Simulation summary

Q: What does PBEsol+DMFT give for NiFe8Pt (Cmmm)?
A: The largest lasting moment of a d shell in the paramagnet is 2.077 μB and the largest instantaneous moment of a d shell is 2.496 μB.

Q: What does PBEsol+DMFT give for Mo4Fe3 (Cmmm)?
A: The largest lasting moment of a d shell in the paramagnet is 0.667 μB and the largest instantaneous moment of a d shell is 1.921 μB.

Task: estimate the PBEsol+DMFT result for a neutral Au-on-Si antisite in V6AuSi (Pm-3) (32-atom cell).
Answer: largest lasting moment of a d shell in the paramagnet 0.349 μB and largest instantaneous moment of a d shell 1.931 μB

Q: What does PBEsol+DMFT give for IrRh3Co4Al8 (P4/mmm)?
A: The largest lasting moment of a d shell in the paramagnet is 0.242 μB, the largest instantaneous moment of a d shell is 1.360 μB and the mass enhancement of the quasiparticles is 1.405.